Calculated properties

Compound  Symmetry  Method  C_abs/V of a small sphere in water (400–700 nm) [μm²/μm³]  C_abs/V of a small sphere in water (700–1350 nm) [μm²/μm³]
In₃Sr₄  #148  DFT-r2SCAN  33  6.0
Ca2CuGa  P21/m  DFT-r2SCAN  39  4.8
Pd₃CoTi₄  #123  DFT-r2SCAN  16  5.5
Ag₅Cu₂Ca₄  #10  DFT-r2SCAN  32  6.5
Ga₁₂CuY₄  #229  DFT-r2SCAN  10  3.0
Sn₂InSc  #123  DFT-r2SCAN  16  3.0
PtSrSi₂  #63  DFT-r2SCAN  22  8.6
PdYAs  #189  DFT-r2SCAN  11  3.1
SnPd₆Ca₂  #164  DFT-r2SCAN  20  6.4
Ir₅Zr₂MgB₂  #127  DFT-r2SCAN  10  3.9
Sc4Mg3Zr  P4/mmm  DFT-r2SCAN  21  6.0
Mg2Cu4Ga3  Cmce  DFT-r2SCAN  14  2.7
Ga₅AuSc  #123  DFT-r2SCAN  12  3.4
ordered NiGe₀.₂₅Si₀.₇₅  #6  DFT-r2SCAN  14  7.0
IrRhRuMo  #47  DFT-r2SCAN  6.3  2.1
Ni₂EuP₂  #139  DFT-r2SCAN  21  7.6
Ag3Au12Al  P4/mmm  DFT-r2SCAN  30  1.2
La2PtAg3  Pmm2  DFT-r2SCAN  25  5.9
Ti₅CN₄  #71  DFT-r2SCAN  31  3.9
Pd₂LuSi  #62  DFT-r2SCAN  17  5.1
Sr2Pd4AuBi3  P-4m2  r²SCAN+rVV10  26  8.5
YSc4Mg2  Cmmm  DFT-r2SCAN  25  6.3
Co₆MgGe₆  #191  DFT-r2SCAN  14  4.6
Zn₂Pt₄Y₃  #12  DFT-r2SCAN  17  5.8